At the PBEsol, harmonic level, Rb₂SeBr₂Cl₄ (I4/mmm) shows a maximum phonon frequency (PBEsol) of 313 1/cm, a largest imaginary phonon frequency from PBEsol (shown as negative, 0 if none) of 0 1/cm, a lowest ω_opt(Γ) (PBEsol, negative if imaginary) of 21 1/cm, an isochoric heat capacity at T = 298 K from harmonic lattice dynamics (DFT-PBEsol) of 216.9 J/(mol K), a Rb-projected mean phonon frequency from PBEsol of 50 1/cm and a PBEsol rms displacement of Rb along one axis at 298 K of 0.219 Å.
According to PET-OMAD-S (machine-learned potential), gallium aluminum nitride (Ga₂AlN₃) (P3m1) has a minimum optical phonon frequency ω_min at the Γ point (imaginary modes negative) of 118.6 1/cm, a direction-averaged CLTE at room temperature of 3.681 10⁻⁶/K, a linear thermal expansion coefficient perpendicular to the c axis at room temperature of 3.735 10⁻⁶/K, a linear thermal expansivity along c at room temperature of 3.574 10⁻⁶/K, a Grüneisen parameter at room temperature of 0.799 and a Cp (300 K) of 102.90 J/(mol K).
At the PET-OMAD-S (machine-learned potential) level, ordered KBr₀.₇₅Cl₀.₂₅ (Pm3̄m) shows a direction-averaged CLTE at room temperature of 42.38 10⁻⁶/K, a Grüneisen parameter at room temperature of 1.682, a Cp (300 K) of 52.16 J/(mol K) and a 298.15 K entropy of 95.06 J/(mol K).
According to GGA-PBEsol, ThCr2Si2-type LaCo2Si2 (I4/mmm) has a minimum optical phonon frequency ω_min at the Γ point (imaginary modes negative) of 155.7 1/cm, a direction-averaged CLTE at room temperature of 8.757 10⁻⁶/K, a Grüneisen parameter at room temperature of 1.413, a Cp (300 K) of 114.35 J/(mol K) and a 298.15 K entropy of 133.85 J/(mol K).